- Hf2Nb5Ta (I4/mmm, no. 139): r²SCAN interband ε2 at 0.5 eV 81, interband ε2 at 0.75 eV 40, interband ε2 at 1 eV 36, interband ε2 at 1.25 eV 27, interband ε2 at 1.5 eV 22, interband ε2 at 2 eV 11
- Ag2Ca6Sr (C2/m, no. 12): r²SCAN interband ε2 at 0.5 eV 81, interband ε2 at 0.75 eV 39, interband ε2 at 1 eV 21, interband ε2 at 1.25 eV 13, interband ε2 at 1.5 eV 8.6, interband ε2 at 2 eV 4.4